At the HSE06 level, V5Pt4Ni(1 0 1) surface (P4/mmm) (slab thickness = 10.5 Å) (remark: doubtful: it includes the strain energy of another functional's geometry) shows an E_surf of 2.80 J m⁻².
According to r2SCAN, LiMg8Au6(0001) surface (R-3) has an E_surf of 0.87 J m⁻².
At the r2SCAN level, GdZnGe(0001) surface (P6_3/mmc) shows an E_surf of 1.46 J m⁻².
At the r2SCAN level, double perovskite Sr2CoNbO6(3 1 1) surface (Fm-3m) (spin-paired calculation) (remark: may be polar) shows an E_surf of 2.03 J m⁻².
At the PET-OMat-S (machine-learned potential) level, Y2RuFe3(10-10) surface (P6_3/mmc) (slab thickness = 13.1 Å) shows an E_surf of 1.22 J m⁻².
At the r2SCAN+rVV10 level, the (116) surface of Sr2Ca2As2O (I4/mmm) (ending in half a plane of Sr2O over As) shows an E_surf of 1.10 J m⁻².
At the r2SCAN level, Sc6Ta3C8(2-1-11) surface (P-31m) shows an E_surf of 1.56 J m⁻².
According to r2SCAN, CsSc4FeIrTe2(0 0 1) surface (P4/mmm) (spin-paired calculation) has an E_surf of 0.25 J m⁻².
At the r2SCAN level, Ni2Al(10-10) surface (P-3m1) (spin-paired calculation) shows an E_surf of 2.25 J m⁻².
According to r2SCAN, WMn2B4(1 1 0) surface (Immm) has an E_surf of 2.04 J m⁻².
At the MACE-MPA-0 (machine-learned potential) level, LaRuFeP2(1 0 0) surface (I-4m2) (slab thickness = 5.9 Å) shows an E_surf of 1.49 J m⁻².
According to r2SCAN, Ca8Y(0 0 1) surface (I4/mmm) (slab thickness = 5.4 Å) has an E_surf of 0.53 J m⁻².